* monoclinic Ca₆TeSe₅ (C2/m, #12), hole transport: r2SCAN + spin-orbit coupling absolute Seebeck coefficient S(T = 600 K) at doping level N = 1e+18 cm⁻³ 576 μV/K, absolute Seebeck coefficient S(T = 600 K) at doping level N = 1e+19 cm⁻³ 378 μV/K, absolute Seebeck coefficient S(T = 600 K) at doping level N = 1e+20 cm⁻³ 192 μV/K, absolute Seebeck coefficient S(T = 600 K) at doping level N = 1e+21 cm⁻³ 62 μV/K
* Cs2PbPdCl6 (Fm-3m): r2SCAN+rVV10 5p-projected electron count per Cs site in the occupied bands 6.0, occupied Cs 5p band center relative to the valence band maximum -7.65 eV, 6s-projected electron count per Pb site in the occupied bands 1.9, occupied Pb 6s band center relative to the valence band maximum -7.00 eV, 6p-projected electron count per Pb site in the occupied bands 1.4, 4d-projected electron count per Pd site in the occupied bands 8.6
* tetragonal Pt₂SrSbAs (P4/nmm, #129): r2SCAN Sr-4d N(EF) per eV per Sr atom 0.39, Pt-5d N(EF) per eV per Pt atom 0.43, Sb-5s N(EF) per eV per Sb atom 0.039, Sb-5p N(EF) per eV per Sb atom 0.60, As-4s N(EF) per eV per As atom 0.097, As-4p N(EF) per eV per As atom 0.42
* monoclinic BiBa₃O₆ (P2₁/c, #14): r2SCAN average volume per atom 18 Å^3/atom